crystal & symmetry & system & functional & remark & result \\
\hline
C8H20Br4N2Pb & P21/c, no. 14 & - & r²SCAN+rVV10 & - & theoretical least direct gap 2.89 eV; theoretical band gap with spin-orbit coupling 1.98 eV \\
Si5CGe4 & I-4m2, no. 119 & P = 6 GPa & r²SCAN+SOC & - & density of states within about 0.2 eV of the Fermi level 0.034 states/eV per atom \\
Cs2TaBr5Cl & I4mm, no. 107 & - & r²SCAN+rVV10 & - & quadrupole coupling size (Ta) 1250 MHz; highest NQR line (Ta) 268 MHz; field gradient Vzz (Cl) 6.40 ×10²¹ V/m²; field gradient's asymmetry (Cl) 0.00; quadrupole coupling size (Cl) 12.6 MHz; highest NQR line (Cl) 6.32 MHz \\
RbOsV2O8 & C2/m & 189Os Mössbauer spectrum & r2SCAN & - & isomer shift against a source of ¹⁸⁹Ir (Os) -0.21 mm/s \\
EuPS3 & P21/c, no. 14 & - & r2SCAN & - & bulk over shear modulus 1.84; longitudinal sound speed 3.86 km/s; transverse sound speed 2.17 km/s; mean sound speed 2.41 km/s; Debye temperature 251 K; minimum lattice thermal conductivity 0.56 W/(m K) \\
La3MoN5 & I4/mcm, no. 140 & conduction electrons & r²SCAN+SOC & The undoped crystal's own electrons and holes change the coefficient by 10 μV/K or more up to 10¹⁹ per cm³ at 900 K, and the second set's often at heavier doping and lower temperature too. Those values hang on the gap, and on giving electrons and holes the same relaxation time. r2SCAN usually makes a gap too narrow. HSE06 gives these bands a gap of 1.48 eV & Seebeck coefficient at 300 K (doping 1e+18 per cm³) -600 μV/K; Seebeck coefficient at 300 K (doping 1e+19 per cm³) -403 μV/K; Seebeck coefficient at 300 K (doping 1e+20 per cm³) -220 μV/K; Seebeck coefficient at 300 K (doping 1e+21 per cm³) -82 μV/K \\
YCu5Al7 & Imm2, no. 44 & - & r2SCAN & - & states at the Fermi level 0.23 per eV per atom \\
LiHf3O6 & Cm, no. 8 & - & MACE-MPA-0 (machine-learned potential) & - & formation energy -3.4 eV per atom \\
Ba2ZnF6 & I4/mmm, no. 139 & barium-site vacancy & r²SCAN with HSE06 band edges & further charges may be stable & emission width at 300 K (electron capture at charge -1) 0.96 eV \\
SrIrIn6 & P4/mmm & - & r2SCAN & - & interband ε2 (0.5 eV) 64; interband ε2 (0.75 eV) 42; interband ε2 (1 eV) 29; interband ε2 (1.25 eV) 27; interband ε2 (1.5 eV) 15; interband ε2 (2 eV) 22 \\
Sr3Cd8Ge4 & I4/mmm & - & r2SCAN & - & absorption of a small sphere in water (400 to 700 nm) 12 μm²/μm³; absorption of a small sphere in water (700 to 1350 nm) 7.0 μm²/μm³ \\
Sr2AgGa2 & C2/m, no. 12 & - & r2SCAN & - & field gradient Vzz (Ag) 10.3 ×10²¹ V/m²; field gradient's asymmetry (Ag) 0.52 \\
LiTiI4 & P2/m, no. 10 & - & r²SCAN+U+rVV10 & - & energy above hull 0.0 meV/atom; density 4.71 g/cm³; formation energy with spin-orbit coupling -1.069 eV/atom \\
Pb2CdO2Cl2 & C2/m, no. 12 & mobile holes (h⁺) & r²SCAN+SOC & - & highest power factor over relaxation time (with a coefficient of at least 100 microvolt per K, 300 K) 5.2 ×10¹⁰ W/(m K² s) \\
Sc3RhCo2 & I4/mmm & I4/mmm order with 56% unlike pairs & r2SCAN & - & spin polarisation near the Fermi level 16.83 %; largest spin moment on one atom 1.103 μB \\
LaPd2Al & R-3m, no. 166 & - & r2SCAN & - & formation energy -0.9 eV per atom \\
ZrPd2Al & Fm-3m & on the lattice of ZrPd2In & r2SCAN & - & mean distance to the nearest neighbour 2.849 Å; mean distance from the Al site to its 8 nearest neighbours 2.849 Å \\
La2Sc3Si4 & Pnma, no. 62 & - & r2SCAN & - & states at the Fermi level 0.78 per eV per atom \\
Cs2RbAgCl4 & Cmcm & - & r²SCAN+rVV10 & - & energy above hull 75 meV/atom; cohesive energy 3.19 eV/atom; density 3.51 g/cm³ \\
CaYCuTeSe2 & Cmcm, no. 63 & - & r²SCAN+rVV10 & elastically unstable & elastic constant (C44) -1.5 GPa; elastic constant (C55) 27.7 GPa; elastic constant (C66) 28.0 GPa \\
Rb2LiRhBr6 & P-3m1, no. 164 & - & r²SCAN+rVV10 & - & volume 29 Å³ per atom \\
nitrogen trifluoride(20-21) slab & P63mc, no. 186 & - & r²SCAN+rVV10 & - & surface energy 0.1 J/m² \\
Hf6MnBi2 & P-62m, no. 189 & - & r2SCAN & - & volume 22 Å³ per atom \\
MgP2O6 & C2/c & - & r2SCAN & - & nearest neighbours (P–O) 1.47 Å; nearest neighbours (Mg–O) 1.99 Å \\